Compound; Symmetry; Method; Remark; Result; experimental value
melt-quenched amorphous Bi–Al–Si–O (27.1 at.% Bi, 8.2 at.% Al, 3.9 at.% Si and 60.8 at.% O); -; r²SCAN+rVV10; a learned potential made the glass; density 7.31 g/cm³; -
OsTe2 (osmium ditelluride); Pnnm, #58; r²SCAN+rVV10; -; "density 10.73 g/cm³; energy above competing phases -153 meV/atom; cohesive energy 4.69 eV/atom"; -
a-FeHfP (atomic ratio Fe:Hf:P = 72:6:22); -; r2SCAN meta-GGA; a learned potential made the glass; "density 7.694 g/cm³; mean coordination 12.08; mean bond length 2.596 Å; formation energy -0.193 eV/atom"; -
MgSeO4·3H2O; P213, #198; r2SCAN meta-GGA; -; "density 2.55 g/cm³; energy above competing phases 23 meV/atom; cohesive energy 3.79 eV/atom"; -
copper technetium bromide (Cu2TcBr6); R-3, #148; r2SCAN meta-GGA; -; "density 4.87 g/cm³; energy above competing phases 2 meV/atom; cohesive energy 2.95 eV/atom"; -
barium cobalt indium oxide (BaCoInO4); Pna21, #33; r²SCAN+U; -; density 5.35 g/cm³; -
melt-quenched amorphous Zn–Mg–Al–O (25.8 at.% Zn, 12.9 at.% Mg, 9.1 at.% Al and 52.3 at.% O); -; r²SCAN+rVV10; a learned potential made the glass; density 4.33 g/cm³; -
cubic nickel oxide; -; r²SCAN+U; -; "density 6.78 g/cm³; energy above competing phases -93 meV/atom"; density 6.67 g/cm³ (slightly nickel-deficient)